First-principles data

## Fe2CrTi3P6O24 [P1]
r2SCAN+U results
shortest P–O distance: 1.50 Å
shortest Ti–O distance: 1.86 Å
shortest Cr–O distance: 1.93 Å
shortest Fe–O distance: 2.13 Å

## HgRbSiTe3 [C2/m]
r2SCAN+rVV10 results
nearest-neighbour Si–Si distance: 2.34 Å
shortest Si–Te distance: 2.48 Å
shortest Hg–Te distance: 2.72 Å
shortest Rb–Te distance: 3.62 Å

## Cu3Pd4Ni [P4/mmm]
r2SCAN results
shortest Ni–Pd distance: 2.58 Å
shortest Pd–Cu distance: 2.58 Å

## GaCoSr [C2/m]
r2SCAN results
shortest Co–Ga distance: 2.37 Å
nearest-neighbour Co–Co distance: 2.39 Å
shortest Sr–Co distance: 2.94 Å

## silver hexafluoroantimonate [P-31c]
r2SCAN results
shortest Sb–F distance: 1.90 Å
shortest Ag–F distance: 2.45 Å

## CaY12Ni6 [Im-3]
r2SCAN results
nearest-neighbour Ni–Ni distance: 2.40 Å
shortest Y–Ni distance: 2.65 Å
shortest Ca–Y distance: 3.65 Å

## Y4CS2 [Cmmm]
r2SCAN results
shortest Y–C distance: 2.48 Å
shortest Y–S distance: 2.72 Å

## ZnBeGe2As4 [I-42m]
r2SCAN results
shortest Be–As distance: 2.25 Å
shortest Zn–As distance: 2.42 Å
shortest Ge–As distance: 2.45 Å